- SrLa2Ir9 (space group R-3m): r2SCAN meta-GGA interband ε_2 at 3 eV 17, interband ε_2 at 5 eV 9.2
- TiAl14 (space group P42/mnm): r2SCAN meta-GGA interband ε_2 at 0.5 eV 234, interband ε_2 at 0.75 eV 146, interband ε_2 at 1 eV 115, interband ε_2 at 1.25 eV 87, interband ε_2 at 1.5 eV 63, interband ε_2 at 2 eV 39